Calculated properties

| Crystal | Symmetry | Case | Theory | Remark | Result |
|---|---|---|---|---|---|
| LaAgF4(101) surface | #123 | 6.6 Å film | DFT (PBEsol) | - | E_surf 0.36 J/m^2 |
| Ta3O6N | #8 | - | r2SCAN meta-GGA | - | slope of ω(P) for the highest-energy phonon 5.6 cm-1/GPa; −∂ln ν/∂ln V for the topmost phonon mode 1.16; K 215 GPa |
| NiPd6Pt2 | C2/m | - | r2SCAN meta-GGA | - | magnetic moment per atom 0.38 μB per atom |
| Ca3AlAs3 | Pnma | holes | r2SCAN + spin-orbit coupling | The undoped crystal's own electrons and holes change the coefficient by 10 μV/K or more up to 10¹⁸ per cm³ at 900 K, and the second set's often at heavier doping and lower temperature too. Those values hang on the gap, and on giving electrons and holes the same relaxation time. r2SCAN usually makes a gap too narrow. HSE06 gives these bands a gap of 1.26 eV | Seebeck coefficient (1e+18 cm⁻³ doping, 300 K) 427 μV/K; Seebeck coefficient (1e+19 cm⁻³ doping, 300 K) 241 μV/K; Seebeck coefficient (1e+20 cm⁻³ doping, 300 K) 111 μV/K; Seebeck coefficient (1e+21 cm⁻³ doping, 300 K) 27 μV/K |
| PuWO6 | #148 | - | r2SCAN shifted to the HSE06 gap | - | calculated E_onset − E_g 0.19 eV; energy at which direct absorption first reaches 10 per micrometre 2.78 eV; α_direct at λ = 589 nm 0.00 per μm; theoretical maximum power conversion efficiency of a 0.5 μm thick solar cell from direct absorption 15.8 % |
| Ba2CaAl2Sb4 | C2/m | - | r2SCAN+rVV10 | - | m_h* (2° from c) 0.24 m_e; hole eff. mass (b direction) 1.4 m_e; hole eff. mass (2° from bc-plane normal) 1.9 m_e |
| Pb3SnTe4 | #12 | +1% biaxial strain in the (001) plane | DFT (PBEsol) | - | calculated VBM–CBM gap 0.32 eV |
| HfZrCS | #187 | - | DFT-LDA | - | average DOS within approximately ±0.4 eV of the Fermi level 0.226 states/eV per atom |
| LaMg9Pd2 | #141 | - | r2SCAN meta-GGA | - | ε_2^inter(0.5 eV) 120; ε_2^inter(0.75 eV) 57; ε_2^inter(1 eV) 44; ε_2^inter(1.25 eV) 31; ε_2^inter(1.5 eV) 26; ε_2^inter(2 eV) 13 |
| Ti4NbC4(110) surface | #87 | a half layer of Nb termination above TiC | r2SCAN meta-GGA | - | vacuum work function 3.10 eV |
| 3R-zirconium(II) chloride | - | - | PBEsol, with HSE06's band energies | not converged | ambipolar carrier mobility 170 cm²/(V s) |
| ordered In0.25Ga0.75Sb0.75As0.25 | #156 | - | r2SCAN meta-GGA | - | softest optical mode frequency at q = 0 (negative if unstable) 32.04 cm^-1; average lattice thermal conductivity at room temperature 10.13 W/(m·K); κ_lat ⊥ c at room temperature 11.37 W/(m·K); c-axis lattice thermal conductivity at room temperature 7.643 W/(m·K); mean phonon thermal conductivity κ_ph at room temperature, excluding phonon-isotope scattering 10.25 W/(m·K) |
| NdBiO2Br2 | #99 | temperature: 300, mass of: Br, mass: 35.5 | Boltzmann equation in the hybrid HSE06+D3, with Br's mass set to 35.5 | relaxed again to a c axis 9% shorter than its try's | ⟨κ_l⟩ (300 K, BTE, HSE06, one element assigned a different mass) 3.90 W/(m·K); lattice thermal conductivity along the most conductive direction at room temperature from the Boltzmann transport equation (HSE06, atomic mass of one element changed) 5.32 W/(m·K); lattice thermal conductivity along the least conductive direction at room temperature (BTE, HSE06, atomic mass of one element changed) 1.05 W/(m·K); κ_L,max/κ_L,min at room temperature (HSE06 phonon BTE, mass of one element altered) 5.06; directionally averaged lattice thermal conductivity of the isotopically pure crystal at room temperature from the Boltzmann transport equation using HSE06, with an altered atomic mass for one element 3.92 W/(m·K); mean relative phonon linewidth at room temperature (BTE, HSE06, one element's mass changed) 2.27 % |
| FeSi3 | #11 | - | r2SCAN meta-GGA | - | magnetic moment per atom 0.00 μB per atom |
| CH3Cl | #36 | - | r2SCAN+rVV10 | - | hole effective mass along c 2.5 m_e; hole eff. mass (b direction) 2.5 m_e; m_h* along a 5.2 m_e |
| TeO2 | C2/c | holes | HSE06 + spin-orbit coupling | - | Seebeck coefficient (1e+18 cm⁻³ doping, 900 K) 672 μV/K; Seebeck coefficient (1e+19 cm⁻³ doping, 900 K) 474 μV/K; Seebeck coefficient (1e+20 cm⁻³ doping, 900 K) 280 μV/K; Seebeck coefficient (1e+21 cm⁻³ doping, 900 K) 118 μV/K |